| crystal | symmetry | case | theory | result | experiment |
|---|---|---|---|---|---|
| Pd$_2$AuNiSn$_4$ | P$\bar{3}$m1, #164 | - | DFT-PBEsol | wavenumber of the lowest-lying optical phonon at the Brillouin zone centre (negative if imaginary) 61.12 cm^-1 | - |
| ordered AlP$_{0.75}$As$_{0.25}$ | I$\bar{4}$2m, #121 | - | PET-OMat-S (machine-learned potential) | wavenumber of the lowest-lying optical phonon at the Brillouin zone centre (negative if imaginary) 124.5 cm^-1; mean phonon thermal conductivity κ$_{ph}$ at a temperature of 300 K 40.72 W/mK; κ$_L$ perpendicular to c at 300 K 42.08 W/mK; phonon thermal conductivity along the c-axis at 300 K 38.00 W/mK; mean κ$_{lat}$ of the monoisotopic crystal at T = 300 K 40.72 W/mK | - |
| NiP | Cmcm, #63 | same cell size and shape as MoP | DFT-r2SCAN | wavenumber of the lowest-lying optical phonon at the Brillouin zone centre (negative if imaginary) -171.1 cm^-1 | - |
| Al$_5$P$_2$AsSb$_2$ | R3m, #160 | under biaxial strain of -1% in the (0001) plane | PET-OMat-S (machine-learned potential) | wavenumber of the lowest-lying optical phonon at the Brillouin zone centre (negative if imaginary) 37.93 cm^-1 | - |
| YTeI | Pmmn, #59 | - | HSE06+D3 | wavenumber of the lowest-lying optical phonon at the Brillouin zone centre (negative if imaginary) 42.31 cm^-1 | - |
| Fe2Ni3Ag | P4/mmm | - | DFT-PBEsol | wavenumber of the lowest-lying optical phonon at the Brillouin zone centre (negative if imaginary) 87.90 cm^-1 | - |
| In$_3$B$_2$As$_5$ | I$\bar{4}$m2, #119 | - | DFT-PBEsol | wavenumber of the lowest-lying optical phonon at the Brillouin zone centre (negative if imaginary) 26.94 cm^-1 | - |
| InGa2AlP4 | P-42m | - | DFT-HSE06 | wavenumber of the lowest-lying optical phonon at the Brillouin zone centre (negative if imaginary) 86.97 cm^-1 | - |
| RbN$_3$ | R$\bar{3}$m, #166 | - | DFT-PBEsol | wavenumber of the lowest-lying optical phonon at the Brillouin zone centre (negative if imaginary) 115.8 cm^-1; orientationally averaged electronic relative permittivity ε$_r$,∞ 2.237; zero-frequency electronic refractive index (directional average) 1.496; birefringence Δn (n$_e$ − n$_o$) 0.368 | - |
| NaLaIn₂Cl₆ (sodium lanthanum indium chloride) | R3, No. 146 | - | DFT-PBEsol | wavenumber of the lowest-lying optical phonon at the Brillouin zone centre (negative if imaginary) 43.17 cm^-1; orientationally averaged electronic relative permittivity ε$_r$,∞ 3.532; zero-frequency electronic refractive index (directional average) 1.879; birefringence Δn (n$_e$ − n$_o$) -0.024 | - |
| AuAg2Zn | P4/mmm | - | DFT-HSE06 | wavenumber of the lowest-lying optical phonon at the Brillouin zone centre (negative if imaginary) 82.87 cm^-1 | - |
| SnSe$_2$ | I$\bar{4}$2d, #122 | - | DFT-r2SCAN | wavenumber of the lowest-lying optical phonon at the Brillouin zone centre (negative if imaginary) 43.65 cm^-1; orientationally averaged electronic relative permittivity ε$_r$,∞ 6.267; zero-frequency electronic refractive index (directional average) 2.503 | SnSe2 (P-3m1): electronic permittivity = 9.4 (along c, infrared reflectivity), refractive index = 3.26 (in the basal plane) |
| BaCdO$_2$ | P3$_1$21, #152 | - | PET-OMat-S (machine-learned potential) | wavenumber of the lowest-lying optical phonon at the Brillouin zone centre (negative if imaginary) 20.01 cm^-1 | - |
| Sr4Au4BiSb3 | P-43m | - | DFT-r2SCAN | wavenumber of the lowest-lying optical phonon at the Brillouin zone centre (negative if imaginary) 21.72 cm^-1 | - |
| VAu | Pmma, #51 | same cell size and shape as VPt | PET-OMAD-S (machine-learned potential) | wavenumber of the lowest-lying optical phonon at the Brillouin zone centre (negative if imaginary) 99.48 cm^-1 | - |
| ordered Hg$_{0.8}$Zn$_{0.2}$S | I$\bar{4}$m2, #119 | ε_[100] = +1%, uniaxial | optPBE-vdW | wavenumber of the lowest-lying optical phonon at the Brillouin zone centre (negative if imaginary) 10.20 cm^-1 | - |